First-principles data

Compound, Symmetry, Theory, Result
cubic FeVTi2, "Fm-3m, cubic", DFT (PBEsol), unit-cell volume 217.0 Å³; number of atoms in the cell 16
trigonal Ti2Hf3Se7Te3, "P3m1, trigonal", rev-vdW-DF2, unit cell volume (15 atoms) 375.4 Å³